hexagonal GaAuAg [P-6m2]; DFT (r2SCAN); energy above the ground-state hull: 54 meV per atom; E$_{coh}$: 3.14 eV atom⁻¹; DOS at the Fermi level: 0.30 per eV per atom; bare Sommerfeld coefficient: 2.16 mJ/(mol K²); ρ: 12.06 g/cm^3; E$_{form}$ (SOC): -0.103 eV atom⁻¹
hexagonal Al$_3$NiCo$_2$Zr$_3$ [P-62m]; DFT (r2SCAN); energy above the ground-state hull: 0.0 meV per atom; E$_{coh}$: 5.25 eV atom⁻¹; DOS at the Fermi level: 0.52 per eV per atom; bare Sommerfeld coefficient: 11.07 mJ/(mol K²); ρ: 6.23 g/cm^3
tetragonal Ni$_2$CoHf [P4/mmm]; DFT (r2SCAN); energy above the ground-state hull: 85 meV per atom; E$_{coh}$: 5.43 eV atom⁻¹; DOS at the Fermi level: 0.52 per eV per atom; bare Sommerfeld coefficient: 4.96 mJ/(mol K²); ρ: 11.71 g/cm^3; E$_{form}$ (SOC): -0.337 eV atom⁻¹
triclinic Al$_4$Zn$_4$Ag$_3$ [P-1]; DFT (r2SCAN); energy above the ground-state hull: 59 meV per atom; E$_{coh}$: 2.60 eV atom⁻¹; DOS at the Fermi level: 0.29 per eV per atom; bare Sommerfeld coefficient: 7.4 mJ/(mol K²); ρ: 6.64 g/cm^3
MoPt2Ge2Si [Pmc21]; DFT (r2SCAN); energy above the ground-state hull: 12 meV per atom; E$_{coh}$: 5.36 eV atom⁻¹; DOS at the Fermi level: 0.21 per eV per atom; bare Sommerfeld coefficient: 2.94 mJ/(mol K²); ρ: 11.74 g/cm^3; E$_{form}$ (SOC): -0.438 eV atom⁻¹
monoclinic Ir$_2$Rh$_4$W [C2/m]; DFT (r2SCAN); energy above the ground-state hull: 36 meV per atom; E$_{coh}$: 6.45 eV atom⁻¹; DOS at the Fermi level: 0.89 per eV per atom; bare Sommerfeld coefficient: 14.63 mJ/(mol K²); ρ: 16.46 g/cm^3; E$_{form}$ (SOC): -0.170 eV atom⁻¹
monoclinic Y$_6$As$_5$ [C2/m]; r²SCAN+rVV10; energy above the ground-state hull: 24 meV per atom; E$_{coh}$: 5.40 eV atom⁻¹; DOS at the Fermi level: 0.24 per eV per atom; bare Sommerfeld coefficient: 6.4 mJ/(mol K²); ρ: 5.26 g/cm^3
Ni2Cu7Zn3 [I4/mmm]; DFT (r2SCAN); energy above the ground-state hull: 33 meV per atom; E$_{coh}$: 3.49 eV atom⁻¹; DOS at the Fermi level: 0.35 per eV per atom; bare Sommerfeld coefficient: 10.0 mJ/(mol K²); ρ: 9.00 g/cm^3